First-principles data

When HfNbVN3 [Cm] is calculated with r2SCAN, the volume of the conventional unit cell (Z = 2) is 126.0 Å³.